* ZnBe3WN4 (R3m, No. 160): DFT-r2SCAN cell volume V (hexagonal axes) 227.9 Å³, number of formula units Z 3, volume per atom 8.440 Å³
* Y3Ni2RhSb3 (Pnma): DFT-r2SCAN cell volume V (36 atoms) 737.3 Å³, volume per atom 20.48 Å³